DFT results

Formula	Symmetry	Functional	Plasma energy ħω_p [eV]	Root-mean-square Fermi velocity [×10⁵ m/s]	ρ_0 × λ [×10⁻¹⁶ Ω m²]	Minimum plasma frequency [eV]	max. plasma freq. [eV]	ρλ product along the best axis [×10⁻¹⁶ Ω m²]
monoclinic RuNiSb4	P2/m, monoclinic	r2SCAN	3.17	6.33	31.8	2.03	4.39	17.5
orthorhombic HgRbTe	Imm2, orthorhombic	r2SCAN+rVV10	0.63	4.79	631	0.51	0.73	456
orthorhombic SnAu4Cu	Pmmm, orthorhombic	r2SCAN	7.00	11.0	11.5	6.60	7.27	10.4
orthorhombic SnPd2Ca2	Fdd2, orthorhombic	r2SCAN	1.64	3.46	71.6	0.91	2.19	46.6
hexagonal CuFe3Nb2	P6_3/mmc, hexagonal	r2SCAN	2.51	1.96	16.6	2.15	2.67	15.7
hexagonal Cu3BaTe3	P6_3/m, hexagonal	r2SCAN+rVV10	1.94	2.77	39.0	1.55	2.55	23.0
monoclinic ZnCu4Pd	C2/m, monoclinic	r2SCAN	6.95	9.48	9.98	5.81	8.08	7.68
Ru3Ir5	I-4m2	r2SCAN	8.53	6.83	4.94	7.97	8.80	4.60
orthorhombic CoSc3As2	Pnma, orthorhombic	r2SCAN	0.99	1.43	80.3	0.96	1.03	77.3
CaAg4Zn2Al	R-3m	r2SCAN	6.83	10.6	11.5	5.92	7.25	10.3
tetragonal SnPt3La2Ge4	P-4m2, tetragonal	r2SCAN	3.79	6.21	23.1	2.21	4.37	17.8
orthorhombic Ni3Ca2Ge5	Ibam, orthorhombic	r2SCAN	3.59	4.88	19.8	3.36	3.79	18.2
U2Rh2In	P4/mbm	r2SCAN	1.71	1.62	30.8	1.62	1.88	24.7
rhombohedral ZrMgSc2	R3m, rhombohedral	r2SCAN	2.48	2.64	23.4	1.23	2.91	17.5
rhombohedral niobium disulphide (NbS2)	R-3m, rhombohedral	r2SCAN+rVV10	4.36	4.71	13.0	1.32	5.26	9.01
Ta2S3	P21/m	r2SCAN	2.31	2.77	29.7	1.18	3.22	17.1
tetragonal InPd2Sc2	P4/mbm, tetragonal	r2SCAN	3.42	4.51	20.5	2.71	4.53	13.3
tetragonal Au2PtY	I-4m2, tetragonal	r2SCAN	4.89	8.06	17.3	4.87	4.93	16.2
orthorhombic In3Cu2NiZr2Sc	Amm2, orthorhombic	r2SCAN	2.30	2.78	28.6	1.33	3.36	14.1
Pt2TiGa	Pmmn	r2SCAN	3.75	3.58	13.8	3.20	4.28	11.8
orthorhombic Zn7Au2Ag2	Imm2, orthorhombic	r2SCAN	6.68	11.4	13.1	6.02	7.70	10.4
tetragonal tantalum dioxide (TaO2)	I4_1/amd, tetragonal	r2SCAN	5.32	7.75	13.6	2.31	6.30	9.75
tetragonal IrNiLaGe2	P4/nmm, tetragonal	r2SCAN	3.76	5.09	18.2	2.11	4.36	13.5
tetragonal RuScY	I4mm, tetragonal	r2SCAN	3.00	4.51	26.4	2.17	4.19	14.8